compound  space group  system  theory  remark  result
LaPtGe$_2$  Cmcm, No. 63  -  r²SCAN  -  color coordinate L* 74; CIE 1976 a* coordinate -1; CIE b* 3; chroma in the CIE L*a*b* colour space 3
CaSnF$_6$  P312, No. 149  -  vdW-DF2  -  mean atomic volume 16 Å3/atom
Cr3Ga  Pm-3n  -  r²SCAN  -  shortest Cr–Cr bond length 2.43 Å; Cr–Ga nearest-neighbor distance 2.72 Å
La$_2$Mg$_4$PdAu  Amm2, No. 38  -  r²SCAN  -  bulk modulus B$_0$ 56 GPa
Zr$_4$AgAu$_3$  P4mm, No. 99  -  r²SCAN  metallic, and in good metals electrons carry most of the heat  Pugh's ratio B/G 2.28; longitudinal wave velocity 4.35 km/s; shear sound velocity 2.29 km/s; average acoustic velocity 2.56 km/s; T$_{Debye}$ 281 K; minimal lattice thermal conductivity (k$_{min}$) 0.68 W m⁻¹ K⁻¹
Zn$_4$HgSeTe$_4$  P1, No. 1  +1.6% biaxial strain in the (001) plane  r²SCAN  -  m$_e$* 0.09 m_0
YScO$_3$  Ibca, No. 73  vacant Sc site (Va$_{Sc}$), site 8b at 0.25 0.25 0.25  r2SCAN with HSE06 band edges  further charges may be stable  number of unpaired spins in charge state +3 2; number of unpaired spins in charge state +1 0.00; number of unpaired spins in charge state -2 1; number of unpaired spins in charge state -3 0.00
ScHfIrPt  F-43m, No. 216  -  r²SCAN  -  Fermi-level DOS projected onto Sc 3d orbitals (per eV per Sc atom) 0.52; Fermi-level DOS projected onto Hf 5d orbitals (per eV per Hf atom) 0.68; Fermi-level DOS projected onto Ir 5d orbitals (per eV per Ir atom) 0.52; Fermi-level DOS projected onto Pt 5d orbitals (per eV per Pt atom) 0.36